First-principles data

According to r²SCAN, the rubidium titanium chloride Rb₃TiCl₆ in R-3, No. 148 has an enthalpy of formation of -2.15 eV/atom.
According to r²SCAN, Ba4MnFeNbSbO12 in P42mc has an enthalpy of formation of -2.64 eV/atom.
According to r2SCAN+U, the cobalt gallium fluoride Co₂GaF₇ in C222₁, No. 20 has an enthalpy of formation of -2.56 eV/atom.
At the r²SCAN level, the Ni-Rh-Ir compound Ni₅Rh₄Ir in C2/m, No. 12 shows an enthalpy of formation of 0.03 eV/atom.